Formula  Space group  Theory  Result
wurtzite zinc telluride  -  PET-OMAD-S (machine-learned potential)  volume of the conventional unit cell 112.1 Å³; number of atoms in the cell 4; volume per atom 28.02 Å³
BaAlSi  P-6m2  vdW-DF3-opt2  unit cell volume 81.63 Å³; number of atoms in the cell 3; volume per atom 27.21 Å³
GeVTe4  Cmc2_1  r²SCAN+rVV10  unit-cell volume (Z = 4) 670.3 Å³; volume per atom 27.93 Å³
HfNiH  P-1  DFT (r2SCAN)  cell volume V 133.3 Å³; number of atoms in the cell 12
indium tantalate  I4_1md  DFT (r2SCAN)  unit cell volume 295.4 Å³; number of formula units Z 4
ordered Ge0.5Sn0.5O2  Pmmm  DFT (r2SCAN)  unit cell volume (12 atoms) 129.1 Å³; volume per atom 10.76 Å³
Li2NbOsS6  R3  DFT-LDA  unit cell volume (hexagonal axes) 503.0 Å³; number of formula units Z 3
ZrCo6Si5Ge  P6mm  PET-OMat-S (machine-learned potential)  unit-cell volume (Z = 1) 159.1 Å³
Ag2PbTiS2Se2  C2  PET-MAD-S 1.6 (machine-learned potential)  unit cell volume 394.1 Å³; number of formula units Z 2
K2La2SSe3  P3m1  OFR2  volume of the unit cell 244.2 Å³; number of formula units Z 1; volume per atom 30.52 Å³
antifluorite potassium hexachlorostannate(IV)  -  DFT (PBEsol)  unit cell volume 985.5 Å³; number of atoms in the cell 36
Sc4InSiC2  P-6m2  DFT (r2SCAN)  conventional cell volume 139.8 Å³; number of formula units Z 1